Computed values

The (100) surface of Ba2Cu2O3 [C2/m] (ending in O over Ba) was studied in r2SCAN meta-GGA, where its surface energy equals 0.55 J/m2.
The (100) surface of Ba3Fe2PtO9 [C2/m] (ending in 0.5 Fe (out of 2 Fe) over Ba2O6) was studied in r2SCAN meta-GGA, where its work function equals 4.02 eV.
Ti4HfSiN2 [P-6m2] was studied in SevenNet-0 (machine-learned potential), where its volume equals 14.1 Å³/atom.
Within r2SCAN meta-GGA, YMg2Al5 [I4/mmm] is found to have a bulk modulus of 69 GPa.
C18H10Cl2N2O4 [P21/c] (under 3 GPa pressure) was studied in r2SCAN+D3(BJ), where its lattice constant a equals 11.97 Å, its lattice constant b equals 3.407 Å, its lattice constant c equals 17.27 Å, its density equals 2.029 g/cm³, its mean distance to the nearest neighbour equals 1.199 Å and its shortest distance from C to its first shell of neighbours equals 1.076 Å.
Within r2SCAN+rVV10, amorphous Ta62Ge17Ti13Hf8 oxide (remark: a learned potential made the glass) is found to have a density of 6.498 g/cm³, a Young's modulus of 81.545 GPa, a mean coordination of the cations of 5.208, a mean bond length of 1.922 Å and a formation energy of -2.893 eV/atom.
Mg3Co2O7 [Cmc21] was studied in r2SCAN+U, where its magnetisation equals 0.21 T.
Within r2SCAN+rVV10, Cs2NiCrSe4 [C2/c] is found to have a mean Bader basin volume (Cs) of 37.1 Å³, a mean Bader basin volume (Ni) of 13.7 Å³, a mean Bader basin volume (Cr) of 11.4 Å³ and a mean Bader basin volume (Se) of 35.8 Å³.
Cu2SnSTe2 [P3m1] was studied in DFT-LDA, where its volume equals 20.3 Å³/atom.
SmRhZn (100) [Pnma] (top layer Sm, then Zn) was studied in r2SCAN meta-GGA, where its tensile surface stress averaged over directions equals 1.6 N/m.
Within r2SCAN meta-GGA, CaYSc2 [P4mm] is found to have a nearest neighbours (Sc–Sc) of 3.17 Å, a nearest neighbours (Y–Sc) of 3.33 Å and a nearest neighbours (Ca–Ca) of 3.61 Å.
Tm2Co7B3 [P6/mmm] was studied in r2SCAN meta-GGA, where its energy above hull equals 23 meV/atom, its density equals 9.62 g/cm³ and its net moment without 4f moments equals 5.69 μB per formula unit.